Calculated properties

formula & symmetry & system & functional & remark & result \\
\hline
Ba2 O1 Se1 & Pmn2$_1$, orthorhombic & F replacing Se & r2SCAN+rVV10 with HSE06 band edges & - & ZPL position for hole capture by a center of charge 0 2.74 eV; relaxation energy for hole capture in charge state 0 0.90 eV; E$_{em}$ (radiative h⁺ capture, initial charge 0) 1.85 eV; emission FWHM at 300 K for hole capture in charge state 0 0.53 eV \\
Pb$_2$ZrTiO$_6$ (PZT 50/50) & Cm, monoclinic & holes & r2SCAN + SOC & - & thermopower at 900 K for a doping level of 1e+18 cm⁻³ 664 uV/K; thermopower at 900 K for a doping level of 1e+19 cm⁻³ 467 uV/K; thermopower at 900 K for a doping level of 1e+20 cm⁻³ 283 uV/K; thermopower at 900 K for a doping level of 1e+21 cm⁻³ 146 uV/K \\
Mo1 S8 Ta4 & P6$_3$/mmc, hexagonal & - & r2SCAN meta-GGA & - & DOS(E$_F$) (with SOC) 0.10 per eV per atom \\
BaAu2GeTe4 & I222 & (010) surface, 15.9 Å film & optPBE-vdW & doubtful: it includes the strain energy of another functional's geometry & surface energy 0.24 J/m2 \\
Al4 As3 Ga1 P2 & Imm2, orthorhombic & (100)-oriented surface, 5.9 Å film & r2SCAN meta-GGA & - & surface energy 0.95 J/m2 \\
Cd2 Na2 O6 Os1 & C2/m, monoclinic & - & r2SCAN meta-GGA & - & net spin moment 0.00 μB per atom \\
Pa3 Te1 & Pm-3m, cubic & - & r2SCAN meta-GGA & - & computed energy gap 0.00 eV \\
Ag1 Cl4 Y1 & P2/m, monoclinic & - & r2SCAN+rVV10 & - & m$_{dh}$* 4.3 m_0; effective valence band density of states (300 K) 2.3e+20 per cm³; energy spacing of the two uppermost valence bands 0.40 eV \\
HT-clinoenstatite magnesium metasilicate & - & Mg monovacancy, site 4e at 0 0.74 0.25, in the growth that favours it most & r2SCAN with HSE06 band edges & - & charge-state +2 formation energy (E$_F$ at the VB maximum) 2.76 eV; charge-state -1 formation energy (E$_F$ at the VB maximum) 4.97 eV; charge-state -2 formation energy (E$_F$ at the VB maximum) 7.78 eV \\
kröhnkite-type Na$_2$Cd(SeO$_4$)$_2$·2H$_2$O & - & - & r2SCAN meta-GGA & - & shear modulus G 18.5 GPa; Young modulus 48.0 GPa; Poisson's ratio ν 0.30; density ρ 3.62 g/cm³; bulk modulus 38.8 GPa; A^U 0.41 \\
Cu4 Pd1 Sb1 & F-43m, cubic & - & r2SCAN meta-GGA & - & number of 5p electrons per antimony atom in filled states 3.6; antimony 5p band centre (filled states only, Fermi level at zero) -4.38 eV \\
PbAcO2F & P21/m & - & r2SCAN meta-GGA & - & convex hull distance ΔE$_{hull}$ 72 meV atom⁻¹; cohesive energy 5.49 eV atom⁻¹; density ρ 7.48 g/cm³; DFT+SOC formation energy -2.855 eV atom⁻¹ \\